First-principles data

crystal	symmetry	functional	result
Cu₂YGdO₂S₂	P4mm, No. 99	r²SCAN shifted to the HSE06 gap	calculated E_onset − E_g 0.05 eV; direct absorption edge (α = 10 μm⁻¹) 3.42 eV; linear absorption coefficient (direct transitions, 589 nm) 0.00 per μm; maximum theoretical PV efficiency for a 0.5-micrometer-thick absorber (direct absorption only) 6.9 %
NaMn2Cr3S8	R3m	r²SCAN shifted to the HSE06 gap	calculated E_onset − E_g 0.80 eV; direct absorption edge (α = 10 μm⁻¹) 1.91 eV; linear absorption coefficient (direct transitions, 589 nm) 16 per μm; maximum theoretical PV efficiency for a 0.5-micrometer-thick absorber (direct absorption only) 7.1 %
Li₃FeVP₂O₈F₂	P-1, No. 2	r²SCAN+U shifted to the HSE06 gap	calculated E_onset − E_g 1.18 eV; direct absorption edge (α = 10 μm⁻¹) 5.87 eV; linear absorption coefficient (direct transitions, 589 nm) 0.074 per μm; maximum theoretical PV efficiency for a 0.5-micrometer-thick absorber (direct absorption only) 2.8 %
CsKNbCl6	P-31c	r²SCAN+rVV10 shifted to the HSE06 gap	calculated E_onset − E_g 0.11 eV; direct absorption edge (α = 10 μm⁻¹) 4.70 eV; linear absorption coefficient (direct transitions, 589 nm) 0.00 per μm; maximum theoretical PV efficiency for a 0.5-micrometer-thick absorber (direct absorption only) 6.2 %
NbAg₂CsBr₈	P-1, No. 2	r²SCAN+rVV10 shifted to the HSE06 gap	calculated E_onset − E_g 0.00 eV; direct absorption edge (α = 10 μm⁻¹) 1.93 eV; linear absorption coefficient (direct transitions, 589 nm) 19 per μm; maximum theoretical PV efficiency for a 0.5-micrometer-thick absorber (direct absorption only) 25.0 %
C12H8CuIN2	P-1	r²SCAN+rVV10 shifted to the HSE06 gap	calculated E_onset − E_g 0.30 eV; direct absorption edge (α = 10 μm⁻¹) 2.89 eV; linear absorption coefficient (direct transitions, 589 nm) 0.061 per μm; maximum theoretical PV efficiency for a 0.5-micrometer-thick absorber (direct absorption only) 15.0 %
Y2S3	P21/m	r²SCAN shifted to the HSE06 gap	calculated E_onset − E_g 0.61 eV; direct absorption edge (α = 10 μm⁻¹) 3.73 eV; linear absorption coefficient (direct transitions, 589 nm) 0.010 per μm; maximum theoretical PV efficiency for a 0.5-micrometer-thick absorber (direct absorption only) 8.3 %
NpCaLiO₅	C2/c, No. 15	r²SCAN shifted to the HSE06 gap with spin–orbit coupling	calculated E_onset − E_g 0.15 eV; direct absorption edge (α = 10 μm⁻¹) 3.84 eV; linear absorption coefficient (direct transitions, 589 nm) 0.00 per μm; maximum theoretical PV efficiency for a 0.5-micrometer-thick absorber (direct absorption only) 5.9 %
CsRb2AlAs2	Ibam	r²SCAN+rVV10 shifted to the HSE06 gap	calculated E_onset − E_g 0.40 eV; direct absorption edge (α = 10 μm⁻¹) 2.02 eV; linear absorption coefficient (direct transitions, 589 nm) 11 per μm; maximum theoretical PV efficiency for a 0.5-micrometer-thick absorber (direct absorption only) 21.2 %
NiTl₂Br₅	I4mm, No. 107	r²SCAN+U+rVV10 shifted to the HSE06 gap	calculated E_onset − E_g 0.00 eV; direct absorption edge (α = 10 μm⁻¹) 0.68 eV; linear absorption coefficient (direct transitions, 589 nm) 6.1 per μm; maximum theoretical PV efficiency for a 0.5-micrometer-thick absorber (direct absorption only) 14.3 %
Np₂LiCs₂S₆	C2/m, No. 12	r²SCAN+rVV10 shifted to the HSE06 gap	calculated E_onset − E_g 0.00 eV; linear absorption coefficient (direct transitions, 589 nm) 6.5 per μm; maximum theoretical PV efficiency for a 0.5-micrometer-thick absorber (direct absorption only) 28.8 %
VCrO₃	P1, No. 1	r²SCAN+U shifted to the HSE06 gap	calculated E_onset − E_g 0.01 eV; direct absorption edge (α = 10 μm⁻¹) 2.82 eV; linear absorption coefficient (direct transitions, 589 nm) 0.00 per μm; maximum theoretical PV efficiency for a 0.5-micrometer-thick absorber (direct absorption only) 11.4 %
Tl2Mn2VSe4	C2/m	r²SCAN shifted to the HSE06 gap	calculated E_onset − E_g 0.56 eV; direct absorption edge (α = 10 μm⁻¹) 2.72 eV; linear absorption coefficient (direct transitions, 589 nm) 0.00 per μm; maximum theoretical PV efficiency for a 0.5-micrometer-thick absorber (direct absorption only) 11.8 %
PuMgO₄	P2₁/c, No. 14	r²SCAN shifted to the HSE06 gap	calculated E_onset − E_g 0.13 eV; direct absorption edge (α = 10 μm⁻¹) 2.63 eV; linear absorption coefficient (direct transitions, 589 nm) 0.00 per μm; maximum theoretical PV efficiency for a 0.5-micrometer-thick absorber (direct absorption only) 15.3 %
MnMgBi₂S₄Cl₂	C2/m, No. 12	r²SCAN shifted to the HSE06 gap	calculated E_onset − E_g 0.23 eV; direct absorption edge (α = 10 μm⁻¹) 3.18 eV; linear absorption coefficient (direct transitions, 589 nm) 0.00 per μm; maximum theoretical PV efficiency for a 0.5-micrometer-thick absorber (direct absorption only) 8.3 %
Cu₂BaTe₂	Pnma, No. 62	r²SCAN+rVV10 shifted to the HSE06 gap	calculated E_onset − E_g 0.34 eV; direct absorption edge (α = 10 μm⁻¹) 2.34 eV; linear absorption coefficient (direct transitions, 589 nm) 6.9 per μm; maximum theoretical PV efficiency for a 0.5-micrometer-thick absorber (direct absorption only) 23.6 %
C30H36Br2N2O4	P-1	r²SCAN+rVV10 shifted to the HSE06 gap	calculated E_onset − E_g 0.02 eV; linear absorption coefficient (direct transitions, 589 nm) 0.00 per μm; maximum theoretical PV efficiency for a 0.5-micrometer-thick absorber (direct absorption only) 10.8 %
VCo₃Se₄	R3m, No. 160	r²SCAN shifted to the HSE06 gap	calculated E_onset − E_g 0.00 eV; direct absorption edge (α = 10 μm⁻¹) 1.83 eV; linear absorption coefficient (direct transitions, 589 nm) 24 per μm; maximum theoretical PV efficiency for a 0.5-micrometer-thick absorber (direct absorption only) 28.3 %
C₃₀H₃₀HgN₄	P-1, No. 2	r²SCAN+rVV10 shifted to the HSE06 gap	calculated E_onset − E_g 0.05 eV; direct absorption edge (α = 10 μm⁻¹) 2.62 eV; linear absorption coefficient (direct transitions, 589 nm) 0.00 per μm; maximum theoretical PV efficiency for a 0.5-micrometer-thick absorber (direct absorption only) 10.6 %
BiCuSnSe3	P21/m	r²SCAN+rVV10 shifted to the HSE06 gap	calculated E_onset − E_g 0.26 eV; direct absorption edge (α = 10 μm⁻¹) 1.59 eV; linear absorption coefficient (direct transitions, 589 nm) 59 per μm; maximum theoretical PV efficiency for a 0.5-micrometer-thick absorber (direct absorption only) 25.6 %
FeCa₂N₂	C2/m, No. 12	r²SCAN shifted to the HSE06 gap	calculated E_onset − E_g 0.35 eV; direct absorption edge (α = 10 μm⁻¹) 2.26 eV; linear absorption coefficient (direct transitions, 589 nm) 4.3 per μm; maximum theoretical PV efficiency for a 0.5-micrometer-thick absorber (direct absorption only) 21.2 %
NbOIBr₂	C2, No. 5	r²SCAN+rVV10 shifted to the HSE06 gap	calculated E_onset − E_g 0.10 eV; direct absorption edge (α = 10 μm⁻¹) 2.52 eV; linear absorption coefficient (direct transitions, 589 nm) 1.5 per μm; maximum theoretical PV efficiency for a 0.5-micrometer-thick absorber (direct absorption only) 19.9 %
PaCrMgO₆	C2, No. 5	r²SCAN shifted to the HSE06 gap	calculated E_onset − E_g 0.26 eV; direct absorption edge (α = 10 μm⁻¹) 2.45 eV; linear absorption coefficient (direct transitions, 589 nm) 0.00 per μm; maximum theoretical PV efficiency for a 0.5-micrometer-thick absorber (direct absorption only) 13.6 %
OsAg₃Br₂Cl₆	C2/m, No. 12	r²SCAN+rVV10 shifted to the HSE06 gap	calculated E_onset − E_g 0.20 eV; direct absorption edge (α = 10 μm⁻¹) 0.80 eV; linear absorption coefficient (direct transitions, 589 nm) 15 per μm; maximum theoretical PV efficiency for a 0.5-micrometer-thick absorber (direct absorption only) 13.0 %
LiNiPaS3	P21/m	r²SCAN shifted to the HSE06 gap	calculated E_onset − E_g 0.13 eV; direct absorption edge (α = 10 μm⁻¹) 1.12 eV; linear absorption coefficient (direct transitions, 589 nm) 38 per μm; maximum theoretical PV efficiency for a 0.5-micrometer-thick absorber (direct absorption only) 18.9 %
RbBiS2	R-3m	r²SCAN shifted to the HSE06 gap with spin–orbit coupling	calculated E_onset − E_g 0.45 eV; direct absorption edge (α = 10 μm⁻¹) 2.26 eV; linear absorption coefficient (direct transitions, 589 nm) 3.2 per μm; maximum theoretical PV efficiency for a 0.5-micrometer-thick absorber (direct absorption only) 17.2 %
Zn₂MgP₂	P-3m1, No. 164	r²SCAN shifted to the HSE06 gap	calculated E_onset − E_g 1.50 eV; direct absorption edge (α = 10 μm⁻¹) 2.86 eV; linear absorption coefficient (direct transitions, 589 nm) 0.00 per μm; maximum theoretical PV efficiency for a 0.5-micrometer-thick absorber (direct absorption only) 3.4 %
Nb₂CuLiO₆	R3, No. 146	r²SCAN shifted to the HSE06 gap	calculated E_onset − E_g 0.02 eV; direct absorption edge (α = 10 μm⁻¹) 2.61 eV; linear absorption coefficient (direct transitions, 589 nm) 0.00 per μm; maximum theoretical PV efficiency for a 0.5-micrometer-thick absorber (direct absorption only) 13.7 %
Ni₂LiO₄	Imma, No. 74	r²SCAN+U shifted to the HSE06 gap	calculated E_onset − E_g 0.63 eV; direct absorption edge (α = 10 μm⁻¹) 2.47 eV; linear absorption coefficient (direct transitions, 589 nm) 0.00 per μm; maximum theoretical PV efficiency for a 0.5-micrometer-thick absorber (direct absorption only) 9.6 %
IrNaCs₃O₄	C2/c, No. 15	r²SCAN shifted to the HSE06 gap	calculated E_onset − E_g 0.04 eV; direct absorption edge (α = 10 μm⁻¹) 4.01 eV; linear absorption coefficient (direct transitions, 589 nm) 0.00 per μm; maximum theoretical PV efficiency for a 0.5-micrometer-thick absorber (direct absorption only) 6.5 %
K4OsO4	I4/m	r²SCAN shifted to the HSE06 gap	calculated E_onset − E_g 0.02 eV; linear absorption coefficient (direct transitions, 589 nm) 0.00 per μm; maximum theoretical PV efficiency for a 0.5-micrometer-thick absorber (direct absorption only) 3.4 %
Zr₂EuBaO₆	P4/mmm, No. 123	r²SCAN shifted to the HSE06 gap	calculated E_onset − E_g 0.03 eV; direct absorption edge (α = 10 μm⁻¹) 5.03 eV; linear absorption coefficient (direct transitions, 589 nm) 0.00 per μm; maximum theoretical PV efficiency for a 0.5-micrometer-thick absorber (direct absorption only) 13.5 %